AcBi3S6 in P21/m, Sn on Bi's site, site 2e at 0.06 0.25 0.16, in the growth that favours it most by r2SCAN+rVV10 with HSE06 band edges (remark: further charges may be stable) → formation energy E_f of the defect with charge +1 for a Fermi level at the top of the valence band -0.51 eV, formation energy E_f of the defect with charge 0 for a Fermi level at the top of the valence band 0.70 eV, formation energy E_f of the defect with charge -1 for a Fermi level at the top of the valence band 1.76 eV
Au3Ba6P in P21/c by DFT (r2SCAN) → free-carrier plasma frequency 1.19 eV, rms band velocity at the Fermi level 1.94 ×10⁵ m/s, electrical resistivity times electron MFP 75.3 ×10⁻¹⁶ Ω m², min. plasma freq. 1.06 eV, max. plasma freq. 1.32 eV, ρ_0λ along the best axis 62.4 ×10⁻¹⁶ Ω m²
AuCsBr2 in P4/nmm by PET-OMAD-S (machine-learned potential) → V/N 33 Å3/atom
V2O5(001) with a Ta2AlC(0001) overlayer by r2SCAN+rVV10 → shortest nearest-neighbour distance across the interface 1.96 Å, interfacial dipole shift -2.05 eV